Calculated properties

With r²SCAN, we obtain for the Mn-Fe compound MnFe (space group No. 129) a volume of the conventional unit cell of 52.52 Å³ and a number of atoms in the cell of 4.

Calculations on the indium gallium aluminum arsenide InGaAlAs3 (space group No. 156) with r²SCAN yield a volume of the conventional unit cell of 147.9 Å³, a number of atoms in the cell of 6 and a volume per atom of 24.65 Å³.

With GGA-PBE, we obtain for the tungsten oxide W3O8 (space group No. 65) a volume of the conventional unit cell of 258.4 Å³ and a number of atoms in the cell of 22.

With r²SCAN, we obtain for Sc3CO2 (space group No. 15) a volume of the conventional unit cell (Z = 4) of 277.0 Å³.

Calculations on the sodium indium tin antimonide NaInSnSb (space group No. 166) with r2SCAN+rVV10 yield a volume of the conventional unit cell (hexagonal axes, Z = 6) of 765.1 Å³ and a volume per atom of 31.88 Å³.

With PET-OMat-S (machine-learned potential), we obtain for BeMg3SeTe3 (space group Cm) a volume of the conventional unit cell (16 atoms) of 471.1 Å³ and a volume per atom of 29.44 Å³.

With r²SCAN, we obtain for the Ca-Ag-Cu compound CaAgCu4 (space group No. 216) a volume of the conventional unit cell (24 atoms) of 359.4 Å³.

With EAM (force field), we obtain for W6Fe7 μ phase a volume of the conventional unit cell (hexagonal axes, Z = 3) of 528.4 Å³.

Calculations on Cs4TeSe (space group No. 123) with PBEsol+D3(BJ)-ATM yield a volume of the conventional unit cell of 293.2 Å³ and a number of atoms in the cell of 6.

Calculations on CsNaH2 (space group I-42d) with r²SCAN yield a volume of the conventional unit cell of 381.0 Å³ and a number of atoms in the cell of 16.

Calculations on Li3Fe2O5 (space group Cm) with r2SCAN+U yield a volume of the conventional unit cell (Z = 2) of 172.2 Å³.

With rSCAN, we obtain for α-calcium difluoride a volume of the conventional unit cell (Z = 4) of 158.8 Å³.

With r²SCAN, we obtain for the Pd-Pt-Cu compound Pd12PtCu3 (space group No. 123) a volume of the conventional unit cell (Z = 1) of 229.9 Å³.

Calculations on rocksalt potassium fluoride with GGA-PBE yield a volume of the conventional unit cell (Z = 4) of 159.4 Å³.

With r²SCAN, we obtain for Ru2RhNi2Ga5 (space group R-3m) a volume of the conventional unit cell (hexagonal axes, 30 atoms) of 388.7 Å³.

Calculations on Ag2InBS4 (space group I-4) with r²SCAN yield a volume of the conventional unit cell of 323.6 Å³ and a number of formula units Z of 2.